- SnBiSbO$_6$ (#163), substitutional Si impurity at the Sb site ($\mathrm{Si_{Sb}}$): r2SCAN with HSE06 band edges (remark: further charges may be stable) emission width at 300 K (electron capture at charge 0) 0.73 eV
- strontium yttrium aluminum oxide Sr$_6$Y$_2$Al$_4$O$_{15}$ (#5), substitutional Mg impurity at the Al site ($\mathrm{Mg_{Al}}$), site 4c at 0.19 0.05 0.76: r2SCAN with HSE06 band edges emission width at 300 K (electron capture at charge 0) 0.75 eV
- ordered GaAs$_{0.25}$P$_{0.75}$ (#215), substitutional O impurity at the As site ($\mathrm{O_{As}}$): r2SCAN with HSE06 band edges (remark: further charges may be stable) emission width at 300 K (hole capture at charge -1) 0.48 eV
- ordered GaSb$_{0.25}$As$_{0.75}$ (#215), As-on-Ga antisite defect ($\mathrm{As_{Ga}}$): r2SCAN+rVV10 with HSE06 band edges (remark: further charges may be stable) emission width at 300 K (hole capture at charge 0) 0.18 eV
- magnesium titanium oxide Mg$_2$Ti$_3$O$_8$ (#186), H in an interstitial position ($\mathrm{H_{i}}$): r2SCAN with HSE06 band edges (remark: further charges may be stable) emission width at 300 K (hole capture at charge 0) 0.60 eV
- spinel MgY$_2$S$_4$ (#227), S vacancy ($\mathrm{V_{S}}$): r2SCAN with HSE06 band edges (remark: further charges may be stable) emission width at 300 K (hole capture at charge +1) 0.52 eV
- lithium tungsten oxide Li$_2$W$_2$O$_7$ (#2), substitutional N impurity at the O site ($\mathrm{N_{O}}$), site 2i at 0.05 0.11 0.63: r2SCAN with HSE06 band edges emission width at 300 K (electron capture at charge 0) 0.71 eV
- B-Ta$_2$O$_5$ (#15), substitutional In impurity at the Ta site ($\mathrm{In_{Ta}}$): DFT-HSE06 (remark: further charges may be stable) emission width at 300 K (electron capture at charge -1) 0.78 eV
- W$_2$O$_{11}$P$_2$ (#62), substitutional Cl impurity at the O site ($\mathrm{Cl_{O}}$), site 4c at 0.49 0.25 0.11: r2SCAN with HSE06 band edges (remark: further charges may be stable) emission width at 300 K (hole capture at charge 0) 0.62 eV
- β-Ga$_2$O$_3$, substitutional Ni impurity at the Ga site ($\mathrm{Ni_{Ga}}$), site 4i at 0.34 0 0.19: r2SCAN with HSE06 band edges emission width at 300 K (hole capture at charge -1) 0.60 eV
- AgLaOTe (#129), Te-on-O antisite defect ($\mathrm{Te_{O}}$): r2SCAN with HSE06 band edges (remark: further charges may be stable) emission width at 300 K (hole capture at charge -2) 0.35 eV
- MgN$_2$H$_6$Cl$_2$ (#12), substitutional Pr impurity at the Mg site ($\mathrm{Pr_{Mg}}$): r2SCAN+rVV10 with HSE06 band edges (remark: The perfect crystal gains by a distortion that a defect or a carrier set off in another calculation, so it is probably unstable at 0 K, and these numbers are for the undistorted form) emission width at 300 K (hole capture at charge 0) 0.57 eV
- pyrite-type MgTe$_2$, substitutional I impurity at the Te site ($\mathrm{I_{Te}}$): r2SCAN+rVV10 with HSE06 band edges emission width at 300 K (hole capture at charge -1) 0.29 eV
- zinc indium gallium oxide ZnInGaO$_4$ (#160), substitutional vanadium impurity at the Ga site: DFT-HSE06 emission width at 300 K (electron capture at charge +2) 0.70 eV
- wurtzite GaN, substitutional Cr impurity at the Ga site ($\mathrm{Cr_{Ga}}$): DFT-HSE06 emission width at 300 K (hole capture at charge 0) 0.58 eV
- HfW2O8 (P213), Cl on O's site, site 4a at 0.48 0.48 0.48: r2SCAN with HSE06 band edges (remark: further charges may be stable) emission width at 300 K (hole capture at charge 0) 0.68 eV
- strontium sulfide SrS$_3$ (#113), substitutional P impurity at the S site ($\mathrm{P_{S}}$), site 2c at 0 0.5 0.19: r2SCAN with HSE06 band edges (remark: further charges may be stable) emission width at 300 K (electron capture at charge 0) 0.41 eV
- tin tungsten oxide Sn$_5$W$_8$O$_{22}$ (#176), W vacancy ($\mathrm{V_{W}}$), site 12i at 0.06 0.22 0.56: r2SCAN with HSE06 band edges (remark: further charges may be stable) emission width at 300 K (hole capture at charge -1) 0.43 eV
- pyrochlore Hf$_2$La$_2$O$_7$, O vacancy ($\mathrm{V_{O}}$), site 48f at 0.42 0.12 0.12: r2SCAN with HSE06 band edges (remark: further charges may be stable) emission width at 300 K (hole capture at charge +1) 0.64 eV
- α-Al2O3 (R-3c), Ru on Al's site: DFT-HSE06 (remark: further charges may be stable) emission width at 300 K (hole capture at charge -1) 0.76 eV
- TaZnO$_3$F (#2), substitutional S impurity at the F site ($\mathrm{S_{F}}$): r2SCAN with HSE06 band edges (remark: further charges may be stable) emission width at 300 K (electron capture at charge 0) 0.63 eV
- strontium gallium niobium oxide Sr$_2$GaNbO$_6$ (#87), substitutional Fe impurity at the Nb site ($\mathrm{Fe_{Nb}}$): r2SCAN with HSE06 band edges (remark: further charges may be stable) emission width at 300 K (electron capture at charge -1) 0.72 eV
- titanite-type CaGe$_2$O$_5$ (#15), O vacancy ($\mathrm{V_{O}}$), site 4e at 0 0.07 0.25: r2SCAN with HSE06 band edges (remark: further charges may be stable) emission width at 300 K (hole capture at charge 0) 0.73 eV
- trigonal YOF, F vacancy ($\mathrm{V_{F}}$): DD-RSH-CAM (remark: further charges may be stable) emission width at 300 K (hole capture at charge 0) 0.78 eV